PET-OMat-S (machine-learned potential) gives CaPd2Sn (space group P4/mmm) a unit cell volume of 78.62 Å³ and a number of formula units Z of 1. PET-OMat-S (machine-learned potential) predicts that the magnesium hafnium nitride MgHf2N (space group C2/m) has a cell volume V of 138.0 Å³ and a number of formula units Z of 2. r2SCAN+rVV10 predicts that the lead cadmium chloride PbCd5Cl12 (space group C2/m) has a volume of the unit cell (Z = 2) of 920.2 Å³ and a volume per atom of 25.56 Å³. r2SCAN+rVV10 gives the Ba-In-Bi compound BaInBi2 (space group P4/nmm) a unit cell volume (8 atoms) of 278.4 Å³. Stillinger-Weber (force field) gives Hg2SeTe (space group R3m) a conventional cell volume (hexagonal axes) of 370.0 Å³ and a number of formula units Z of 3. r2SCAN+U gives Ni3AlO6 (space group P-3m1) a unit cell volume of 395.2 Å³ and a number of atoms in the cell of 40. r2SCAN gives La2AgAl3 (space group R-3m) a conventional cell volume (hexagonal axes, Z = 3) of 401.9 Å³ and a volume per atom of 22.33 Å³. MACE-MPA-0 (machine-learned potential) predicts that the silver gallium aluminum oxide Ag2GaAlO4 (space group P-6m2) has a unit-cell volume of 192.3 Å³, a number of atoms in the cell of 16 and a volume per atom of 12.02 Å³. PET-MAD-S 1.6 (machine-learned potential) gives GeScSbTe4 (space group I-4m2) a cell volume (14 atoms) of 431.4 Å³. PBEsol predicts that the Co-Pt-Pd compound Co2PtPd (space group Pmmm) has a unit cell volume of 51.19 Å³, a number of formula units Z of 1 and a volume per atom of 12.80 Å³. PBEsol predicts that YOF (space group P21/c) has a unit cell volume of 167.3 Å³ and a number of formula units Z of 4. r2SCANh predicts that Li4SCl2 (space group I-42m) has a unit cell volume of 345.8 Å³, a number of atoms in the cell of 14 and a volume per atom of 24.70 Å³. r2SCAN gives A15 V3Au (space group Pm-3n) a unit cell volume of 116.5 Å³, a number of atoms in the cell of 8 and a volume per atom of 14.56 Å³. LDA predicts that Zr4CoNi (space group I422) has a cell volume V of 205.5 Å³ and a number of atoms in the cell of 12. SCAN gives Sr-åkermanite (Sr2MgSi2O7) (space group P-421m) a conventional cell volume (24 atoms) of 328.1 Å³ and a volume per atom of 13.67 Å³. r2SCAN predicts that the Ca-Ag-Al compound Ca2Ag3Al (space group Fmmm) has a unit cell volume of 1114 Å³, a number of formula units Z of 8 and a volume per atom of 23.20 Å³.